Calculated properties

At the the study of a defect in HSE06 (with r2SCAN's lattice and size correction) level, an oxygen vacancy defect in LiMgCd$_{3}$InO$_{6}$ [C2] shows an E$_{C}$ − E$_{D}$ (HSE06) of 0.23 eV and a depth of the deepest anion vacancy level from the nearest band edge (HSE06) of 0.33 eV.
According to a hydrogen-like model (on r2SCAN's band mass), carbon-site antimony in beta-silicon carbide (remark: a hydrogen-like estimate) has an E$_{C}$ − E$_{D}$ (HSE06) of 0.04 eV and a deepest defect level from the nearest band edge (HSE06) of 0.04 eV.